Computed values

With vdW-DF3-opt2, we obtain for rhombohedral silver orthoperiodate in R-3c a unit cell volume (hexagonal axes, Z = 6) of 985.0 Å³.
With PBE+U, we obtain for tetragonal nickel bismuth oxide NiBi2O4 in P4_2/mbc a unit cell volume of 462.3 Å³ and a number of atoms in the cell of 28.
Calculations on monoclinic In2Sb2SeTe5 in Cm with PBE+D3(BJ) yield a unit cell volume of 597.8 Å³, a number of formula units Z of 2 and a volume per atom of 29.89 Å³.
With rev-vdW-DF2, we obtain for Ge2ZnO3 in P4mm a unit cell volume (Z = 2) of 179.4 Å³.
Calculations on B-type yttrium oxide with r2SCAN yield a unit cell volume of 412.5 Å³, a number of atoms in the cell of 30 and a volume per atom of 13.75 Å³.
With r2SCAN, we obtain for orthorhombic vanadium dioxide in Pbcn a unit cell volume of 116.7 Å³ and a number of atoms in the cell of 12.
Calculations on tetragonal tin indium oxide Sn3In2O6 in I4/mmm with r2SCAN yield a unit cell volume of 342.6 Å³, a number of atoms in the cell of 22 and a volume per atom of 15.57 Å³.
Calculations on orthorhombic CuO2F in C222_1 with SG4 yield a unit cell volume of 173.7 Å³, a number of atoms in the cell of 16 and a volume per atom of 10.86 Å³.
Calculations on Zr2Ni in I4/mcm with PBEsol yield a unit cell volume of 212.2 Å³, a number of atoms in the cell of 12 and a volume per atom of 17.69 Å³.
Calculations on cubic intermetallic SrAu2 in Fd-3m with optB86b-vdW yield a unit cell volume of 546.8 Å³ and a number of atoms in the cell of 24.
With r2SCAN, we obtain for orthorhombic CuIn2Ge2N5 in Cmc2_1 a unit cell volume of 512.8 Å³, a number of atoms in the cell of 40 and a volume per atom of 12.82 Å³.
With r2SCAN, we obtain for VMo3 in P4/mmm a unit cell volume (4 atoms) of 60.02 Å³.
With PBE+D3(BJ), we obtain for ZrSSe in P-3m1 (remark: doubtful) a unit cell volume of 138.2 Å³ and a number of atoms in the cell of 6.
Calculations on CoSbS in Pca21 with r2SCAN+rVV10 yield a unit cell volume (Z = 4) of 197.0 Å³.
Calculations on orthorhombic InB4N3P2 in Imm2 with optB88-vdW yield a unit cell volume of 205.1 Å³ and a number of atoms in the cell of 20.
Calculations on K2PdBr3Cl in Amm2 with r2SCAN+rVV10 yield a unit cell volume of 438.1 Å³ and a number of atoms in the cell of 14.